Simulation summary

Al1 H1 Se2 (space group Cm) / PBEsol / conventional cell volume 154.8 Å³ / number of atoms in the cell 8
Bi1 O1 Se1 (space group I4/mmm) / r2SCAN / conventional cell volume 248.2 Å³ / number of atoms in the cell 12
LaCu2Au4 (space group P212121) / r2SCAN / conventional cell volume 515.8 Å³ / number of formula units Z 4 / volume per atom 18.42 Å³
Ba2Rh (space group P63mc) / HSE12 / conventional cell volume 264.7 Å³ / number of atoms in the cell 6
KCl2 (space group C2/m) / HISS / conventional cell volume 403.9 Å³ / number of atoms in the cell 12 / volume per atom 33.65 Å³
SrMg2Ir4Si4 (space group I-42m) / r2SCAN / conventional cell volume 394.0 Å³ / number of formula units Z 2
S2 Sr1 (space group C2/c) / MACE-MPA-0 (machine-learned potential) / conventional cell volume 315.0 Å³ / number of atoms in the cell 12 / volume per atom 26.25 Å³
As1 Sb2 Te1 (space group R-3m) / r2SCAN+rVV10 / conventional cell volume (hexagonal axes, Z = 3) 328.1 Å³
Al3 Hf1 Ti5 (space group P63/mcm) / r2SCAN / conventional cell volume (Z = 2) 307.8 Å³
ThSiO4 (space group I41/amd) / HSE06 / conventional cell volume 321.8 Å³ / number of formula units Z 4
Al3 As6 Ga1 In2 (space group P31m) / PBEsol / conventional cell volume 293.2 Å³ / number of atoms in the cell 12
Mo1 Ni2 Si2 (space group P4/mbm) / PBEsol / conventional cell volume 117.8 Å³ / number of formula units Z 2 / volume per atom 11.78 Å³
Cu3 Ni3 Sn2 (space group P-6m2) / AM05 / conventional cell volume (Z = 1) 104.1 Å³
Hg3 Pt2 Y3 (space group P-62m) / SevenNet-0 (machine-learned potential) / conventional cell volume 188.3 Å³ / number of formula units Z 1 / volume per atom 23.53 Å³
FrKF4 (space group C2/c) / r2SCAN / conventional cell volume 626.9 Å³ / number of atoms in the cell 24
3R-NbS2 (space group R3m) / HSE06+D3(BJ) / conventional cell volume (hexagonal axes, Z = 3) 162.6 Å³ / volume per atom 18.06 Å³